Computed values

| Formula | Space group | Case | Functional | Remark | Result | expt. |
|---|---|---|---|---|---|---|
| AgIn₂Se₃I | P1 | - | r2SCAN+rVV10 | - | volume 30.2 Å³ per atom | - |
| calcium hydroxide | P3̄m1 | - | perturbation theory for the dielectric response (r2SCAN) | - | electronic permittivity behind the polarons 2.59 | - |
| copper | Fm3̄m | at 6 GPa | TPSS | - | density of states within about 0.2 eV of the Fermi level 0.287 states/eV per atom; mean Fermi velocity 11.17 10⁵ m/s | - |
| Na₂Sn₂O₃ | I2₁3 | - | r2SCAN+rVV10 | - | density 4.89 g/cm³; energy above competing phases 138 meV/atom; cohesive energy 4.09 eV/atom | - |
| CeNiZn | P6̄2m | - | r2SCAN | - | density 8.12 g/cm³; energy above competing phases 27 meV/atom; cohesive energy 3.73 eV/atom; states at Fermi level 1.06 per eV per atom | - |
| CaFe2P4 | I4/mmm | - | r2SCAN | - | density 4.03 g/cm³; energy above competing phases 129 meV/atom; cohesive energy 4.12 eV/atom; states at Fermi level 0.26 per eV per atom | - |
| LaCr3O6 | C2/m | - | r2SCAN+U | - | volume 12.7 Å³ per atom | - |
| Ti₇CN₆ | R3̄m | - | PBEsol | - | density of states within about 0.4 eV of the Fermi level 0.376 states/eV per atom | - |
| Si₇C₆Ge | Cm | at 4 GPa | r2SCAN | - | density of states within about 0.4 eV of the Fermi level 0.145 states/eV per atom | - |
| alpha2-trititanium aluminide | - | at 4.5 GPa | PET-OMAD-S (machine-learned potential) | without LO-TO splitting | highest zone-center phonon 345 cm⁻¹ | - |
| strontium titanate | R3m | - | PBEsol | - | mean electronic relative permittivity 6.233; long-wavelength refractive index (mean over directions) 2.497; birefringence (extraordinary less ordinary index) -0.019 | SrTiO3 (Pm-3m): electronic permittivity = 6.1 (from refractive index squared), refractive index = 2.49; SrTiO3 (phase not stated): size of the birefringence = 0.0024 (single crystal, fully 18O-substituted, approximate low-temperature maximum, under 1.40 kV/cm along [110], rotating analyzer) |
| Si2N2ICl | Pc | - | r2SCAN+rVV10 | - | highest vibration at Γ, without the longitudinal shift 989 cm⁻¹; strongest Raman line between 120 and 400 cm⁻¹ 155 cm⁻¹; scattering efficiency of the strongest Raman line between 120 and 400 cm⁻¹ 309.1 10⁻⁹ per cm and steradian; scattering efficiency of all the Raman lines between 120 and 400 cm⁻¹, longitudinal ones aside 568.8 10⁻⁹ per cm and steradian; share of the strongest Raman line between 120 and 400 cm⁻¹ in the spectrum's area 30 % | - |
| Li₂NiRhO₄ | P2/m | - | r2SCAN | - | density 5.57 g/cm³; energy above competing phases -11 meV/atom; cohesive energy 4.58 eV/atom; states at Fermi level 0.26 per eV per atom | - |
| Ca₂MgV₂O₇ | Cmc2₁ | - | PBE+U | - | largest spin moment on one atom 0.970 μB | - |
| HfTaTc | P4/nmm | - | r2SCAN | the magnetic order is undecided | largest atomic moment 0.24 μB; magnetisation 0.00 T; size of the spin polarisation at Fermi level 0.0 %; lead of parallel spins over the best other order -0.3 meV per magnetic atom | - |
| inverse spinel magnesium orthostannate | Imma | In on the Sn site, 1 in 4 | r2SCAN+rVV10 | doubtful: it includes the strain energy of another functional's geometry | substitution energy 2.61 eV | - |